rhombohedral Al<sub>8</sub>Sr<sub>3</sub>Y in R3m by r2SCAN → L* value 80, a* value -2, colour coordinate b* -1, CIELAB chroma C* 2
O<sub>3</sub>Pb<sub>2</sub>, film with its surfaces parallel to the (001) planes, about 9 Å thick by SCAN+rVV10 → E<sub>vac</sub> − E<sub>CBM</sub> 4.4 eV
PdSnSe3 in C2/m by r2SCAN+rVV10 → elastic stiffness constant C<sub>44</sub> 17.0 GPa, elastic stiffness constant C<sub>55</sub> 5.9 GPa, elastic stiffness constant C<sub>66</sub> 6.8 GPa, elastic stiffness constant C<sub>15</sub> -0.1 GPa, elastic stiffness constant C<sub>25</sub> 0.1 GPa, elastic stiffness constant C<sub>35</sub> 2.1 GPa
trigonal Ag<sub>5</sub>HgO<sub>6</sub>Sb in P-31c by r2SCAN → real part of the dielectric function at 633 nm 7.4, imaginary relative permittivity (2nk) at 633 nm 2.7